Calculated properties

## Ta4N5 in I4/m
r2SCAN, intrinsic part, bands filled at 300 K results
SHC for spin along the spin-current direction (r2SCAN): 43 ħ/e S/cm
σ_SH (r2SCAN): -45 ħ/e S/cm